Computed values

* GeO2(110) [P42/mnm]/CuInSe2(101) [I-42d] stack: r2SCAN+rVV10 work of interfacial separation 0.839 J/m2, shortest distance across the interface 2.26 angstrom, interface dipole barrier 0.629 eV
* Co(0001)/TiO2(110) (brookite structure) interface: r2SCAN+rVV10 (remark: this method failed a lab check: a work of adhesion's change between two substrates) work of separation (WoS) 1.12 J/m2, W_ad (capped at 2γ_metal) 1.12 J/m2, wetting angle θ 124 deg
* PtP2(100) [Pa-3]/CaZn2As2(10-11) [P-3m1] stack: r2SCAN+rVV10 work of interfacial separation 0.94 J/m2, shortest distance across the interface 2.34 angstrom, interface dipole barrier 1.68 eV
* TiS3(001) [P21/m]/Cs2PtC2(10-10) [P-3m1] stack: r2SCAN+rVV10 work of interfacial separation 0.416 J/m2, shortest distance across the interface 3.48 angstrom, interface dipole barrier 2.97 eV
* Mg(0001) [P63/mmc]/RbLuO2(10-14) [R-3m] stack: r2SCAN+rVV10 (remark: this method failed a lab check: work of separation) work of interfacial separation 0.583 J/m2
* Ta2Si(101) [I4/mcm]/BaCu2O2(112) [I41/amd] stack: r2SCAN+rVV10 (remark: this method failed a lab check: work of separation) work of interfacial separation 2.75 J/m2
* Al(001) on LiYF4(112) (scheelite structure): r2SCAN+rVV10 (remark: this method failed a lab check: a work of adhesion's change between two substrates) work of separation (WoS) 0.33 J/m2, W_ad (capped at 2γ_metal) 0.33 J/m2, wetting angle θ 137 deg
* Cd(10-10) [P63/mmc]/InN(11-20) [P63mc] stack: r2SCAN+rVV10 (remark: this method failed a lab check: work of separation) work of interfacial separation 1.57 J/m2
* Mo(110) on NbN(110) (rock salt structure): r2SCAN+rVV10 work of separation (WoS) 4.25 J/m2, W_ad (capped at 2γ_metal) 4.25 J/m2, wetting angle θ 74.9 deg, equilibrium interfacial distance d_0 1.90 angstrom
* R-3m RbHoO2(0001) on Pmmm KAuO2(011): r2SCAN+rVV10 work of interfacial separation 0.28 J/m2, shortest distance across the interface 3.16 angstrom, interface dipole barrier -2.20 eV
* K(110) [Im-3m]/Ta(110) [Im-3m] stack: r2SCAN+rVV10 work of interfacial separation 1.09 J/m2, shortest distance across the interface 3.34 angstrom, contact potential difference Φ(K) − Φ(Ta) -2.55 eV
* GaN(10-10) [P63mc]/Ge2ON2(010) [Cmc21] stack, coincidence cell 2: r2SCAN+rVV10 work of interfacial separation 3.52 J/m2, shortest distance across the interface 1.87 angstrom, interface dipole barrier -0.559 eV
* Hf3AlN(010) [Cmcm]/Li2Te(110) [Fm-3m] stack: r2SCAN+rVV10 (remark: this method failed a lab check: work of separation) work of interfacial separation 1.62 J/m2
* Mg(10-10) [P63/mmc]/IrO2(110) [P42/mnm] stack: r2SCAN+rVV10 work of interfacial separation 3.57 J/m2, shortest distance across the interface 1.93 angstrom, contact potential difference Φ(Mg) − Φ(IrO2) -2.39 eV
* Fm-3m GeTe(110) on I-42d CuInS2(101): r2SCAN+rVV10 work of interfacial separation 0.54 J/m2, shortest distance across the interface 2.42 angstrom, interface dipole barrier -0.63 eV
* Ir(110) [Fm-3m]/SrMg2Sb2(10-11) [P-3m1] stack, coincidence cell 2: r2SCAN+rVV10 (remark: this method failed a lab check: work of separation) work of interfacial separation 2.78 J/m2
* CuBr(111)A [F-43m]/Al2O3(0001) [R-3c] stack: r2SCAN+rVV10 work of interfacial separation 0.625 J/m2, shortest distance across the interface 2.07 angstrom, interface dipole barrier 0.228 eV
* As2Te3(001) [C2/m]/Sb2S3(100) [Pnma] stack: r2SCAN+rVV10 work of interfacial separation 0.26 J/m2, shortest distance across the interface 3.12 angstrom, interface dipole barrier -0.01 eV
* ZnTe(100) [F-43m]/Rh2S3(100) [Pbcn] stack: r2SCAN+rVV10 work of interfacial separation 1.09 J/m2, shortest distance across the interface 2.43 angstrom, interface dipole barrier -0.51 eV
* R-3m Ba3As2O8(0001) on Pnna SnWO4(010): r2SCAN+rVV10 work of interfacial separation 0.528 J/m2, shortest distance across the interface 2.17 angstrom, interface dipole barrier -1.28 eV
* MoP(0001) [P-6m2]/Li2O(111) [Fm-3m] stack: r2SCAN+rVV10 (remark: this method failed a lab check: work of separation) work of interfacial separation 2.06 J/m2
* P63/mmc Mg(0001) on Pm-3n V3Si(111): r2SCAN+rVV10 work of interfacial separation 2.29 J/m2, shortest distance across the interface 2.74 angstrom, contact potential difference Φ(Mg) − Φ(V3Si) -0.0398 eV
* Hf2Si(101) [I4/mcm]/MgGeN2(010) [Pna21] stack, coincidence cell 2: r2SCAN+rVV10 (remark: this method failed a lab check: work of separation) work of interfacial separation 2.76 J/m2
* ZnF2(110) [P42/mnm]/SiC(110) [F-43m] stack: r2SCAN+rVV10 work of interfacial separation 1.60 J/m2, shortest distance across the interface 1.64 angstrom, interface dipole barrier -0.455 eV
* NiGe(101) [Pnma]/Ag3AsS3(11-20) [R3c] stack: r2SCAN+rVV10 (remark: this method failed a lab check: work of separation) work of interfacial separation 1.56 J/m2
* ZrGe2(010) [Cmcm]/FePt(001) [P4/mmm] stack: r2SCAN+rVV10 work of interfacial separation 4.48 J/m2, shortest distance across the interface 2.54 angstrom, contact potential difference Φ(ZrGe2) − Φ(FePt) -0.24 eV
* LaOF(101) [P4/nmm]/YVO4(100) [I41/amd] stack: r2SCAN+rVV10 work of interfacial separation 0.976 J/m2, shortest distance across the interface 2.09 angstrom, interface dipole barrier -0.950 eV
* MgPd(111) [Pm-3m]/HfTe2(0001) [P-3m1] stack: r2SCAN+rVV10 work of interfacial separation 1.05 J/m2, shortest distance across the interface 2.58 angstrom, contact potential difference Φ(MgPd) − Φ(HfTe2) -0.426 eV
* Fm-3m Pt(110) on Pbcn W2C(101): r2SCAN+rVV10 work of interfacial separation 5.57 J/m2, shortest distance across the interface 2.15 angstrom, contact potential difference Φ(Pt) − Φ(W2C) 1.19 eV
* Fm-3m NaCl(100) on F-43m AlAs(100): r2SCAN+rVV10 work of interfacial separation 0.474 J/m2, shortest distance across the interface 2.82 angstrom, interface dipole barrier -2.38 eV
* AlP(100) [F-43m]/MgSe(100) [Fm-3m] stack: r2SCAN+rVV10 work of interfacial separation 1.19 J/m2, shortest distance across the interface 2.63 angstrom, interface dipole barrier 1.40 eV
* Ga2Te5(100) [I4/m]/CuInSe2(101) [I-42d] stack: r2SCAN+rVV10 work of interfacial separation 0.341 J/m2, shortest distance across the interface 2.91 angstrom, interface dipole barrier -0.542 eV